First-principles data

orthorhombic Sc3P (Cmcm, orthorhombic); PBEsol; incompressibility 79 GPa